r²SCAN+rVV10 run on CuBrCl4 [C2/c] finished: heat of formation = -0.41 eV/atom
r²SCAN+U run on BaCaCo4O7 [Pna21] finished: largest atomic magnetic moment = 2.77 μB, saturation magnetisation μ_0M_s = 0.13 T, energy change from FM to the most stable non-FM ordering = -85 meV per magnetic atom
r²SCAN run on Sr2ScTaS6 [P21/c] finished: electron effective mass = 0.46 m_e
r²SCAN run on Bi3Mg2Sb3O14 [R-3m] finished: band gap pressure coefficient = 14.4 meV/GPa, theoretical dE_g/d ln V = -2.37 eV, theoretical volume deformation potential of the minimum direct band gap = -2.80 eV, hydrostatic bulk modulus = 165 GPa
r²SCAN run on fluorine interstitial at the interface between type-B NiSi2(111) and Si(111), 0.49×10¹⁴ per cm² (remark: another sort of site lies lower; an idealized interface; this method failed its lab check) finished: energy change on moving the impurity from bulk silicon to the interface = -0.65 eV, E(solute at interface) − E(solute in bulk NiSi2) = -2.15 eV, ΔΦ_Bn (doped − undoped) = -0.13 eV
HSE06 with spin–orbit coupling run on PdAl [P213], holes finished: Seebeck coefficient (1e+18 cm⁻³ doping, 300 K) = 13 μV K⁻¹, Seebeck coefficient (1e+19 cm⁻³ doping, 300 K) = 13 μV K⁻¹, Seebeck coefficient (1e+20 cm⁻³ doping, 300 K) = 13 μV K⁻¹, Seebeck coefficient (1e+21 cm⁻³ doping, 300 K) = 15 μV K⁻¹
PET-MAD, on structures that it relaxed and DFT didn't run on Y2Ni2Bi [Cmmm], (010) surface plane (remark: on (010), next to Ni and Y) finished: machine-learned force field (MLFF) energy of side-by-side H2O dissociation products at MLFF-optimized geometries = -2.16 eV
r²SCAN run on double perovskite NaLa2TaO6 finished: atomic volume = 13.9 Å3/atom
r²SCAN+rVV10 run on C14H18Cl2N2O2 [P-1] finished: average net Bader charge per C atom = 0.17 e, average net Bader charge per H atom = 0.21 e, average net Bader charge per O atom = -1.17 e, average net Bader charge per N atom = -1.20 e, average net Bader charge per Cl atom = -0.74 e
HSE run on Na3TaS4 [I-42m], (100) surface, 12.3 Å film finished: theoretical minimum direct energy gap = 2.969 eV
r²SCAN run on SrIrGaAl3 [Pmma] finished: unscreened Drude plasma energy = 3.97 eV, lowest bare plasma energy over all polarisations = 3.11 eV, lowest volume plasmon energy E_p = 14.32 eV, solar absorptance α_s (opaque) = 49 %, luminous transmittance T_lum for a 10 nm thin film = 16 %, spectral width of the hyperbolic regime = 0.00 eV
r²SCAN run on ZnGeP [C2/m] finished: average net Bader charge per Zn atom = 0.50 e, average net Bader charge per Ge atom = 0.03 e, average net Bader charge per P atom = -0.53 e